Simulation summary

Formula & Symmetry & Functional & Result \\
\hline
Al$_2$Rb$_3$H$_9$ & P6$_3$/mmc & DFT-r2SCAN & mean Bader charge (Rb) 0.83 e; mean Bader charge (Al) 2.35 e; mean Bader charge (H) -0.80 e \\
C$_8$H$_8$INO & P2$_1$/c & r²SCAN+rVV10 & mean Bader charge (C) 0.19 e; mean Bader charge (H) 0.12 e; mean Bader charge (O) -1.27 e; mean Bader charge (N) -1.36 e; mean Bader charge (I) 0.10 e \\
CaIrO$_3$ (calcium iridate) & R$\bar{3}$ & DFT-r2SCAN & mean Bader charge (Ca) 1.59 e; mean Bader charge (Ir) 1.72 e; mean Bader charge (O) -1.10 e \\
C$_6$H$_{16}$Cl$_2$N$_2$O$_3$ & P2$_1$ & r²SCAN+rVV10 & mean Bader charge (C) 0.40 e; mean Bader charge (H) 0.31 e; mean Bader charge (O) -1.19 e; mean Bader charge (N) -1.14 e; mean Bader charge (Cl) -0.75 e \\